Rb2CuCrI6 (space group P-3m1) by r²SCAN => conventional cell volume (10 atoms) 376.6 Å³
TaVGe (space group Imma) by r2SCAN+SOC => cell volume V 179.8 Å³, number of formula units Z 4
TiNiSi (space group P4/nmm) by GGA-PBE => volume of the conventional unit cell (Z = 2) 80.82 Å³
YMg4Pd (space group Pmma) by r²SCAN => conventional cell volume (12 atoms) 267.7 Å³, volume per atom 22.31 Å³
LaFeSi3 (space group I4mm) by PET-OMat-S (machine-learned potential) => unit cell volume 171.1 Å³, number of formula units Z 2
A15 Zr3Au by PET-OMat-S (machine-learned potential) => unit cell volume (Z = 2) 169.3 Å³, volume per atom 21.16 Å³
Mg3ZnAg2F10 (space group Cm) by PET-MAD-S 1.6 (machine-learned potential) => conventional cell volume 397.8 Å³, number of formula units Z 2, volume per atom 12.43 Å³
CaZn(CO3)2 (space group R-3) by r2SCAN+rVV10 => volume of the conventional unit cell (hexagonal axes) 317.1 Å³, number of formula units Z 3
Li2In2SiS6 (space group Cc) by r2SCAN+rVV10 => volume of the unit cell 958.8 Å³, number of formula units Z 4
Pt4Mg5Ga (space group C2/m) by PET-OMat-S (machine-learned potential) => conventional cell volume (20 atoms) 368.9 Å³
Hf3TiC4 (space group R-3m) by r²SCAN => cell volume (hexagonal axes) 286.1 Å³, number of formula units Z 3
γ-magnesium hydride (space group Pbcn) by SevenNet-l3i5 (machine-learned potential) => unit cell volume (12 atoms) 120.3 Å³
La2Al2S (space group R-3m) by HSE => volume of the unit cell (hexagonal axes) 381.7 Å³, number of atoms in the cell 15
CaSn2S4 (space group Cmmm) by r2SCAN+rVV10 => conventional cell volume (14 atoms) 323.4 Å³, volume per atom 23.10 Å³
FeRu3 (space group P6_3/mmc) by r²SCAN => volume of the unit cell 104.8 Å³, number of formula units Z 2, volume per atom 13.10 Å³
MoReS6 (space group P4/m) by GGA-PBEsol => cell volume V (8 atoms) 161.4 Å³
KSnBr5 (space group R32) by r2SCAN+rVV10 => cell volume (hexagonal axes, Z = 3) 690.9 Å³
Cs2LiRuBr6 (space group P-3m1) by r2SCAN+rVV10 => unit cell volume 302.2 Å³, number of atoms in the cell 10, volume per atom 30.22 Å³
ordered CsMg0.5Cd0.5Sb0.25As0.75 (space group Fmm2) by r²SCAN => unit cell volume 1579 Å³, number of atoms in the cell 48
VHfS2Se2 (space group P-3m1) by PBE+D3(BJ) => volume of the unit cell (6 atoms) 120.1 Å³
CrTe5 (space group Cmmm) by SevenNet-0 (machine-learned potential) => cell volume V 369.4 Å³, number of formula units Z 2
SnPbMg2SeTe3 (space group Pm) by GGA-PBEsol => unit-cell volume 259.2 Å³, number of atoms in the cell 8
BaCo4N2 (space group P-1) by r²SCAN => cell volume V 300.5 Å³, number of atoms in the cell 21
Nb3Mo2CrN6 (space group C2/m) by GGA-PBEsol (remark: not the ground state; doubtful) => unit cell volume (24 atoms) 237.7 Å³